| Compound | Symmetry | Method | Result |
|---|---|---|---|
| MgSn(PO₄)₂ | C2/m | r²SCAN | electron effective mass mn* (density of states) 0.58 m_0; conduction-band effective DOS at 300 K 1.1e+19 per cm³; energy separation to the next conduction band 4.01 eV; effective mass of a hole (m*h) 2.6 m_0; density of states effective mass of holes 4.0 m_0; valence-band effective DOS at 300 K 2e+20 per cm³ |
| Ac₂BiIrO₈ | P1̄ | r²SCAN | electron effective mass mn* (density of states) 10 m_0; conduction-band effective DOS at 300 K 8.2e+20 per cm³; gap to the next-higher conduction band in the same spin channel 0.13 eV; effective mass of a hole (m*h) 11 m_0; density of states effective mass of holes 10 m_0; valence-band effective DOS at 300 K 7.9e+20 per cm³ |
| CsGd₂Ag₃Te₅ | Cmcm | r²SCAN+rVV10 | electron effective mass mn* (density of states) 2.0 m_0; conduction-band effective DOS at 300 K 7.2e+19 per cm³; gap to the next-higher conduction band in the same spin channel 0.00 eV; effective mass of a hole (m*h) 0.44 m_0; density of states effective mass of holes 0.57 m_0; valence-band effective DOS at 300 K 1.1e+19 per cm³ |
| C34H20F4O2 | P-1 | r²SCAN+rVV10 | electron effective mass mn* (density of states) 5.3 m_0; conduction-band effective DOS at 300 K 3e+20 per cm³; energy separation to the next conduction band 0.18 eV; effective mass of a hole (m*h) 2.2 m_0; density of states effective mass of holes 5.2 m_0; valence-band effective DOS at 300 K 3e+20 per cm³ |